DFT results

When α-GeTe (R3m) is calculated with r2SCAN+rVV10 and r2SCAN, the average ion-clamped dielectric constant is 37.41. When it is measured, the electronic permittivity is 36 (295 K).